{"compound": "TiMoSe4", "system": "point defect As_Se (next to 1 Mo and 2 Ti) in a sheet, doped with 6.25% arsenic", "method": "LDA", "electronic density of states near the Fermi level (within about 0.4 eV) [states/eV per atom]": 0.635}
{"compound": "Heusler Co2MnGa", "space_group": "Fm-3m", "system": "point defect Hf_Mn, doped with 25% hafnium", "method": "r2SCAN+rVV10", "electronic density of states near the Fermi level (within about 0.4 eV) [states/eV per atom]": 0.661, "spin polarization P close to the Fermi level [%]": 14.62, "net spin magnetic moment per cell [μ_B]": 14.03, "maximum site-projected spin moment [μ_B]": 3.138}
{"compound": "hexagonal Zr6IrSe2", "space_group": "P-62m", "method": "SOGGA", "electronic density of states near the Fermi level (within about 0.4 eV) [states/eV per atom]": 0.695}
{"compound": "monoclinic Mn5B2", "space_group": "C2/c", "method": "r2SCAN", "remark": "doubtful", "electronic density of states near the Fermi level (within about 0.4 eV) [states/eV per atom]": 0.587, "spin polarization P close to the Fermi level [%]": -1.25, "maximum site-projected spin moment [μ_B]": 3.147}
{"compound": "GdCo2Ge2", "space_group": "I4/mmm", "system": "+1.5% shear strain between [001] and [100]", "method": "PBEsol+SOC", "electronic density of states near the Fermi level (within about 0.4 eV) [states/eV per atom]": 0.752, "maximum site-projected spin moment [μ_B]": 6.772, "magnitude of the largest atomic orbital magnetic moment [μ_B]": 0.049}
{"compound": "orthorhombic Ga3B3N4As2", "space_group": "Amm2", "method": "r2SCAN+D3(BJ)", "electronic density of states near the Fermi level (within about 0.4 eV) [states/eV per atom]": 0.149}
{"compound": "cubic Sc3As4", "space_group": "I-43d", "system": "at the lattice parameters of U3As4", "method": "MS0", "electronic density of states near the Fermi level (within about 0.4 eV) [states/eV per atom]": 0.662}
{"compound": "MgZnPd6Cu4", "space_group": "P-3m1", "system": "1 + 1 superlattice", "method": "MS-B86bl", "electronic density of states near the Fermi level (within about 0.4 eV) [states/eV per atom]": 0.285}
{"compound": "monoclinic Cd3Ga3Bi3SeS2", "space_group": "Cm", "method": "r2SCAN+D4+SOC", "electronic density of states near the Fermi level (within about 0.4 eV) [states/eV per atom]": 0.036}
{"compound": "Ca3Ir2Ge4", "space_group": "C2/m", "system": "Fe substituting for Ir, 1 in 8", "method": "HSE12", "electronic density of states near the Fermi level (within about 0.4 eV) [states/eV per atom]": 0.299, "spin polarization P close to the Fermi level [%]": 2.06}
{"compound": "orthorhombic CsRbF4", "space_group": "Cmmm", "method": "LDA", "electronic density of states near the Fermi level (within about 0.4 eV) [states/eV per atom]": 0.726}
{"compound": "famatinite (Cu3SbS4)", "system": "point defect Mn_Cu (site 1 of 2), substitution level 1/12", "method": "r2SCAN", "electronic density of states near the Fermi level (within about 0.4 eV) [states/eV per atom]": 0.277, "spin polarization P close to the Fermi level [%]": -3.84, "net spin magnetic moment per cell [μ_B]": 4.574, "maximum site-projected spin moment [μ_B]": 4.215}
{"compound": "trigonal Mg3Cu2Zn2P4", "space_group": "P-3m1", "method": "HSE06", "electronic density of states near the Fermi level (within about 0.4 eV) [states/eV per atom]": 0.020}
{"compound": "tetragonal WGeO4", "space_group": "P-421m", "method": "vdW-DF-cx", "electronic density of states near the Fermi level (within about 0.4 eV) [states/eV per atom]": 0.303}
{"compound": "orthorhombic MgHfTiAg", "space_group": "Cmm2", "method": "HSE06", "electronic density of states near the Fermi level (within about 0.4 eV) [states/eV per atom]": 0.394}
{"compound": "Ca3Ni8Sn", "space_group": "R3m", "system": "at 5 GPa", "method": "PBEsol", "electronic density of states near the Fermi level (within about 0.4 eV) [states/eV per atom]": 0.778}